Calculations on orthorhombic InS (space group Pnnm) with HSE06 with spin-orbit coupling where it matters, averaged at 300 K, over all directions yield a mean hole mass in HSE06 of 0.58 mₑ.
Calculations on p-type transport in trigonal Nb3TeI7 (space group P3m1) with HSE06 with spin–orbit coupling yield a Seebeck coefficient at 300 K (doping 1e+18 per cm³) of 524 μV/K, a Seebeck coefficient at 300 K (doping 1e+19 per cm³) of 330 μV/K, a Seebeck coefficient at 300 K (doping 1e+20 per cm³) of 167 μV/K and a Seebeck coefficient at 300 K (doping 1e+21 per cm³) of 96 μV/K.
Calculations on monoclinic Ag3NiBa6 (space group P2_1/c) with DFT (r2SCAN) yield a states at the Fermi level of 0.69 per eV per atom.
Calculations on orthorhombic AlInN2 (space group Pmc2_1) (300 K) with DFT (r2SCAN) yield a median free path (heat carriers) of 420 nm, a median speed (heat carriers) of 3.5 km/s and a median lifetime (heat carriers) of 120 ps.
Calculations on the (001) surface of Ti3SnO8 (space group P2) (against: GaAs) with DFT (r2SCAN) yield a surface semilocal ionisation energy of 7.47 eV and a surface semilocal electron affinity of 4.62 eV.
Calculations on monoclinic Ni2CoP2O8 (space group P2_1) with r2SCAN+U yield a mean spins with what they induce (Co) of 3 μB.
With r2SCAN with spin–orbit coupling, we obtain for p-type transport in monoclinic Zn2GeSiN4 (space group P2_1) a Seebeck coefficient at 900 K (doping 1e+18 per cm³) of 852 μV/K, a Seebeck coefficient at 900 K (doping 1e+19 per cm³) of 654 μV/K, a Seebeck coefficient at 900 K (doping 1e+20 per cm³) of 455 μV/K and a Seebeck coefficient at 900 K (doping 1e+21 per cm³) of 259 μV/K.
Calculations on shcherbinaite (V2O5) (under +2.25% shear between [010] and [100]) with r2SCAN+D3(BJ)-ATM yield a lowest optical phonon at the zone centre (negative if imaginary) of 65.64 cm⁻¹, a mean electronic relative permittivity of 5.135 and a long-wavelength refractive index (mean over directions) of 2.266. Experiment gives unstrained V2O5 (Pmmn) an electronic permittivity of 4 and a refractive index of 2.42.
Calculations on hexagonal IrSr (space group P6_3/mmc) with r2SCAN+rVV10 yield a wavelength (dip in reflectance) of 390 nm and a reflectance (dip in reflectance) of 33 %.
Calculations on pyrochlore Cd2Sb2O7 with GW (G₀W₀@r2SCAN) yield a calculated band gap of 2.76 eV.
Calculations on orthorhombic Co3Ce2Ge5 (space group Ibam) with DFT (r2SCAN) yield an elastic constant (C11) of 198 GPa, an elastic constant (C12) of 72.7 GPa, an elastic constant (C13) of 74.3 GPa, an elastic constant (C22) of 173 GPa, an elastic constant (C23) of 64.0 GPa and an elastic constant (C33) of 173 GPa.
With r2SCAN with spin–orbit coupling, we obtain for trigonal Bi2Mn2Ca (space group P-3m1) a magnetic anisotropy constant of -2.91 MJ/m³ and a magnetic anisotropy energy of -1.3 meV per magnetic atom.